First-principles data

compound, symmetry, functional, result
rhombohedral Mg3CdSe3Te, R3m, HSE06, lowest optical phonon frequency at Γ (imaginary shown as negative) 56.29 cm⁻¹
hexagonal CuMgSr, P-62m, r²SCAN, width of the photon-energy range with hyperbolic dispersion 0.00 eV; interband ε2 averaged over 800–2500 nm 35
orthorhombic IrCuSiS4, Imma, r²SCAN, energy separation between the two highest valence bands 0.00 eV
CmPoCl, Pnma, r2SCAN+rVV10, effective hole mass along the crystallographic c axis 0.48 m0; hole effective mass along the b axis 1.3 m0; hole effective mass along [100] 2.8 m0